With r2SCAN meta-GGA, we obtain for BaCu$_{3}$O$_{4}$ in No. 65 a volume of the conventional unit cell of 239.0 Å³ and a number of atoms in the cell of 16.
With Stillinger-Weber (force field), we obtain for Hg3ZnSe3Te in Pmm2 a volume of the conventional unit cell (8 atoms) of 224.7 Å³.
Calculations on Ba2TiGeO6 in Fm-3m with r2SCAN meta-GGA yield a volume of the conventional unit cell (40 atoms) of 493.2 Å³.
With r2SCAN meta-GGA, we obtain for Cl$_{2}$FY in No. 15 a unit cell volume (Z = 4) of 328.8 Å³.
With PET-OMAD-S (machine-learned potential), we obtain for Mg$_{7}$S$_{2}$Se$_{3}$Te$_{2}$ in No. 160 a volume of the conventional unit cell (hexagonal axes, 42 atoms) of 1131 Å³ and a volume per atom of 26.93 Å³.
With GGA-PBE, we obtain for Sc6MgCdC2 in Fm-3m a cell volume V of 772.2 Å³, a number of formula units Z of 4 and a volume per atom of 19.31 Å³.
With GGA-PBEsol, we obtain for RbVN2 in Fd-3m a unit cell volume (Z = 8) of 557.7 Å³ and a volume per atom of 17.43 Å³.
With DFT-LDA, we obtain for CNNbW in No. 43 a unit-cell volume of 660.9 Å³ and a number of atoms in the cell of 64.
Calculations on AuO$_{2}$Sc in No. 194 with r2SCAN meta-GGA yield a conventional cell volume of 110.9 Å³ and a number of formula units Z of 2.
Calculations on HgS$_{4}$SnZn$_{2}$ in No. 121 with GGA-PBEsol yield a unit cell volume (16 atoms) of 378.1 Å³.
With rVV10, we obtain for NbSeSi in No. 129 a unit cell volume (6 atoms) of 114.3 Å³.
Calculations on ScV2B6 in P6/mmm with GGA-PBEsol yield a unit cell volume (9 atoms) of 74.33 Å³.
With r2SCAN+rVV10, we obtain for CCo$_{3}$In in No. 221 (remark: doubtful: a missing or small moment may come from starting with too little spin, or none) a unit-cell volume (5 atoms) of 54.09 Å³.
Calculations on Co$_{2}$MoTi in No. 139 with GGA-PBEsol yield a volume of the conventional unit cell of 99.71 Å³, a number of formula units Z of 2 and a volume per atom of 12.46 Å³.
With PBE+D3(BJ), we obtain for HfS$_{8}$SnZr$_{2}$ in No. 8 a unit-cell volume of 529.7 Å³ and a number of atoms in the cell of 24.
With r2SCAN meta-GGA, we obtain for Ba$_{2}$CoO$_{6}$Ru in No. 194 a cell volume V of 532.4 Å³ and a number of atoms in the cell of 40.
Calculations on NSiZr$_{3}$ in No. 63 with r2SCAN+SOC yield a cell volume V of 332.2 Å³ and a number of atoms in the cell of 20.
With revTPSS, we obtain for K2TaBiO6 in P4/mmm a conventional cell volume (10 atoms) of 139.4 Å³.
Calculations on Mg$_{5}$S$_{6}$Zn in No. 157 with GGA-PBEsol yield a unit cell volume of 263.5 Å³, a number of formula units Z of 1 and a volume per atom of 21.96 Å³.
Calculations on Fe2CoNi2 in I4mm with GGA-PBEsol yield a cell volume of 106.8 Å³ and a number of formula units Z of 2.
Calculations on C$_{5}$Hf$_{2}$Nb$_{3}$ in No. 166 with GGA-PBEsol yield a conventional cell volume (hexagonal axes, Z = 3) of 343.3 Å³.
Calculations on zirconium trihydride in No. 194 with r2SCAN meta-GGA yield a unit cell volume of 56.48 Å³, a number of formula units Z of 2 and a volume per atom of 7.060 Å³.
With PET-OMat-S (machine-learned potential), we obtain for Ag$_{3}$SnSr$_{4}$ in No. 25 a unit cell volume of 264.5 Å³, a number of formula units Z of 1 and a volume per atom of 33.06 Å³.
With r2SCAN+D3(BJ), we obtain for GeSeTe$_{3}$Ti in No. 36 a unit cell volume (Z = 4) of 655.9 Å³.
With r2SCAN meta-GGA, we obtain for Al$_{2}$NbRu in No. 119 a unit cell volume of 121.1 Å³ and a number of formula units Z of 2.
With GGA-PBEsol, we obtain for Al$_{2}$GeZr in No. 139 a volume of the unit cell (Z = 2) of 136.4 Å³.
Calculations on cubic cadmium telluride with GGA-PBEsol yield a unit cell volume of 273.3 Å³ and a number of formula units Z of 4.
Calculations on manganese bismuth telluride in No. 166 with PBE+D3 (remark: D3 may have made this false) yield a unit cell volume (hexagonal axes) of 639.0 Å³ and a number of atoms in the cell of 21.
Calculations on Au$_{2}$Cu in No. 139 with r2SCAN meta-GGA yield a unit cell volume (6 atoms) of 93.39 Å³ and a volume per atom of 15.57 Å³.
With r2SCAN meta-GGA, we obtain for Ba$_{3}$Mg$_{3}$Sr$_{2}$ in No. 71 a unit cell volume (16 atoms) of 735.8 Å³.
With PBE+U, we obtain for BaMn$_{2}$O$_{7}$Y$_{2}$ in No. 139 a volume of the conventional unit cell of 310.1 Å³ and a number of formula units Z of 2.
Calculations on CHf$_{3}$N$_{3}$Zr in No. 47 with MS0 yield a unit cell volume of 94.31 Å³ and a number of formula units Z of 1.